Calculated properties

With r2SCAN+U, we obtain for CsRb2UBr6 [P21/c] a magnetic moment of 0.30 μB per atom.

With HSE06+BSE, we obtain for BeZn2S3 [Imm2] a 589 nm refractive index with excitonic contributions included of 2.535.

With DFT-r2SCAN, we obtain for ScMgAgGa intermetallic [F-43m, no. 216] a Ga 4p electron count per atom (filled states) of 3.1 and a mean energy of the filled gallium 4p states measured from the Fermi level of -2.56 eV.

With DFT-r2SCAN, we obtain for sodium lithium cerium sulfide (NaLiCeS3) [P2_1/m, no. 11] a hole effective mass at 2° from [101] of 0.76 mₑ, a b-axis hole mass m_h,b of 3.8 mₑ and a hole effective mass at 15° from [10−1] of 13 mₑ.

Calculations on Cs2NaCrF6 [R-3m] (at 300 K) with r2SCAN+U yield a phonon frequency below which 50% of the heat is carried of 35 cm^-1 and a phonon frequency below which 90% of the heat is carried of 86 cm^-1.

Calculations on TaV2C [Cmcm] with DFT-r2SCAN yield an adhesion work on the Mg(0001) surface (r2SCAN meta-GGA) of 2.38 J/m², a specific interfacial energy in contact with magnesium (0001) using the r2SCAN functional of 1.17 J/m² and a wetting ratio with the magnesium (0001) surface calculated using the r²SCAN meta-GGA of 1.95.

With DFT-r2SCAN, we obtain for PbO2 [Pnma] a Wulff-shape surface energy Σγ_hkl A_hkl/ΣA_hkl of 0.74 J/m², a percentage area of the main crystallographic form in the equilibrium habit of 34 %, an equilibrium morphology flatness of 1.23, a crystal elongation from the Wulff construction of 1.26, an equilibrium morphology sphericity of 0.92 and a formation energy ΔE_f for a 5 nm crystallite of -0.811 eV atom⁻¹.

With r2SCAN+rVV10 shifted to the HSE06 gap, we obtain for barium silver selenide (BaAg2Se2) [C2/c, no. 15] a calculated absorption edge offset above E_g of 0.33 eV, an E_onset (direct absorption, α = 10/μm) of 2.92 eV, a direct contribution to the absorption coefficient at 589 nm of 0.41 per μm and an ideal solar cell efficiency for a 0.5 μm thick absorber with direct absorption only of 15.6 %.

With r2SCAN+U, we obtain for Al8FeMg3O36Si10 [C2, no. 5] a second-order elastic constant C44 of 43.5 GPa, a second-order elastic constant C55 of 51.2 GPa, a second-order elastic constant C66 of 60.6 GPa, a second-order elastic constant C15 of -0.6 GPa, a second-order elastic constant C25 of -0.2 GPa and a second-order elastic constant C35 of -0.5 GPa.

With HSE06+D3, we obtain for Zn(NO3)2 [R-3] a calculated min. direct gap of 5.25 eV, a D_calc of 3.07 g/cm3 and an energy relative to the most stable decomposition products of 20 meV atom⁻¹.

Calculations on PuHCl2 [R3m] with r2SCAN+rVV10 yield an energy above the convex hull of 0.0 meV atom⁻¹, a cohesive energy of 4.05 eV atom⁻¹, a D_calc of 6.27 g/cm3 and a ΔE_f with SOC of -1.868 eV atom⁻¹.

Calculations on Sc3CuAu2In3 intermetallic [P-62m, no. 189] with DFT-r2SCAN yield a Sc 3d electron count per atom (filled states) of 1.9, a mean energy of the filled scandium 3d states measured from the Fermi level of -2.18 eV, a Cu 3d electron count per atom (filled states) of 9.7, a mean energy of the filled copper 3d states measured from the Fermi level of -3.69 eV, an Au 5d electron count per atom (filled states) of 9.5 and a mean energy of the filled gold 5d states measured from the Fermi level of -5.42 eV.

With HISS, we obtain for calcium chromium oxide (Ca6Cr2O) [Fm-3m, no. 225] (remark: not the ground state) a calculated bandgap energy of 0.00 eV.

Calculations on RhNi3Al4 intermetallic [Im-3m, no. 229] with PET-OMat-S (machine-learned potential) yield a ΔE_f of -0.73 eV atom⁻¹.

With DFT-r2SCAN, we obtain for Co8Ir intermetallic [I4/mmm, no. 139] a mean Bader basin volume V_Bader of Co of 10.7 Å3 and a mean Bader basin volume V_Bader of Ir of 16.7 Å3.

With DFT-r2SCAN, we obtain for BrHN2Sr4 [R-3m, no. 166] a √⟨u_c²⟩ of Br at 298 K of 0.103 Å and a Br RMS displacement ⊥ c at 298 K of 0.111 Å.

Calculations on a Ni substitutional on Si in zinc-blende Ge0.5Si0.5 [F-43m, no. 216] (in the growth that favours it most) with r2SCAN with HSE06 band edges (remark: further charges may be stable) yield a formation energy with the Fermi level at midgap of 2.48 eV.

Calculations on ordered In0.25Al0.75Sb [Pmn2_1, no. 31] with HSE06+D3 yield an atomic volume of 29.3 Å^3/atom.

With DFT-r2SCAN, we obtain for the (10-11) surface of zirconium manganese germanide (ZrMn6Ge6) [P6/mmm, no. 191] (terminated by 2 Ge over 3 Mn) a directionally averaged tensile surface stress of 0.8 N/m.

Calculations on B2O3 [R-3c, no. 167] with DFT-HSE06 yield a calculated min. direct gap of 6.85 eV and a calculated band-gap energy (incl. SOC) of 6.64 eV. As measured, B2O3 (amorphous) has an optical gap of 7.2 eV.

Calculations on the (111) surface of Al2Hf2O7 [Fd-3m] with DFT-r2SCAN yield a surface energy σ of 0.97 J/m².

With DFT-r2SCAN, we obtain for SrRh2Ir [R-3m] a magnetic moment of 0.07 μB per atom.

With DFT-r2SCAN, we obtain for NaLuO2 [R-3m] (gap: own, wavelength: 589, thickness: 500) a calculated energy of the absorption threshold above the fundamental gap of 0.03 eV, a calculated Kane energy E_P of the lowest direct interband transition of 4.18 eV, a n(589 nm) of 1.87 and a double refraction for 589 nm light of 0.098.

Calculations on rubidium thallium oxide (Rb5Tl3O) [Cmcm, no. 63] with r2SCAN shifted to the HSE06 gap+SOC yield a calculated absorption edge offset above E_g of 0.26 eV, an E_onset (direct absorption, α = 10/μm) of 0.94 eV, a direct contribution to the absorption coefficient at 589 nm of 53 per μm and an ideal solar cell efficiency for a 0.5 μm thick absorber with direct absorption only of 7.8 %.

Calculations on SrCaCu3 intermetallic [Cmcm, no. 63] with DFT-r2SCAN yield an unscreened Drude plasma frequency ħω_p of 4.63 eV, a lowest principal unscreened plasma frequency of 4.04 eV, a lowest plasmon frequency of 7.23 eV, a negative of the ratio of the real to the imaginary part of the permittivity at 633 nm of 0.62, a solar-weighted absorptance of an optically thick sample of 36 % and a daylight transmittance of a 10 nm film of 41 %.

Calculations on cesium copper carbide (CsCuC2) [P4/mmm, no. 123] with DFT (LDA) yield a ΔE_f of 0.44 eV atom⁻¹.

Calculations on potassium lead neptunium bromide (KPb2NpBr8) [P2/m, no. 10] with r2SCAN+rVV10 yield a hole effective mass at 10° from [101] of 4.6 mₑ and a hole effective mass at 12° from [10−1] of 23 mₑ.

Calculations on magnesium titanium nitride (MgTi3N4) [Cmmm, no. 65] with DFT-r2SCAN yield a nearest-neighbour Ti–N distance of 2.09 Å and a nearest-neighbour Mg–N distance of 2.14 Å.

Calculations on GePtSe [P2_13, no. 198] with DFT-r2SCAN yield an electron DOS effective mass of 1.8 mₑ, an effective density of states in the conduction band at room temperature of 6.2e+19 cm^-3, an energy separation to the next conduction band of 0.00 eV, an effective mass of a hole (m*_h) of 0.31 mₑ, a hole density-of-states effective mass of 1.8 mₑ and an effective density of states in the valence band at room temperature of 5.9e+19 cm^-3.

Calculations on Pd8Au2Sn intermetallic [C2/m, no. 12] with DFT-r2SCAN yield a main component V_zz of the EFG tensor at Sn of 2.85 ×10²¹ V/m² and an asymmetry parameter η of the Sn EFG tensor of 0.38.

With DFT-r2SCAN, we obtain for zirconium silver nitride (Zr4AgN2) [Cmcm, no. 63] a mean Bader basin volume V_Bader of Zr of 15.0 Å3, a mean Bader basin volume V_Bader of Ag of 25.9 Å3 and a mean Bader basin volume V_Bader of N of 13.2 Å3.

With r2SCAN with HSE06 band edges, we obtain for a Ba vacancy defect in barium titanium oxide (Ba2TiO4) [P2_1/c, no. 14] (site 4e at 0.31 0.16 0.07) (remark: further charges may be stable) a (1-/2-) level relative to the valence band maximum of 1.39 eV and a (1-/2-) level's depth below the conduction band minimum of 4.34 eV.